AgTaO3/AgNbO3 heterostructure, pseudomorphic on AgNbO3(001)
functional: a dielectric-dependent hybrid with spin–orbit coupling
hole barrier from the first layer into the second: -0.239 eV
computed first layer's gap: 3.325 eV
computed second layer's gap: 2.263 eV

SrCaMgSbAs (space group Cmc21)
functional: r2SCAN+rVV10
mean electron effective mass: 0.35 electron masses